When tetragonal Cu2InGaS4 (space group I-4, No. 82) is calculated with PET-OMat-S (machine-learned potential), the unit-cell volume is 326.2 Å³, the number of atoms in the cell is 16 and the volume per atom is 20.39 Å³. We ran SevenNet-0 (machine-learned potential) on orthorhombic Sn8S2Se3Te3 (space group Pmm2, No. 25) and found that its unit-cell volume (16 atoms) is 477.8 Å³.